First-principles data

According to DFT (r2SCAN), monoclinic BeCu2Br3Cl (Cm) has a volume of the conventional unit cell (14 atoms) of 320.3 Å³.

According to DFT (r2SCAN), triclinic Cu3MoO6 (P-1) has a volume of the conventional unit cell (Z = 8) of 892.8 Å³.